DFT results

Ba2GaSbO6 (Fm-3m, No. 225) by r²SCAN → highest NQR line (O) 2.30 MHz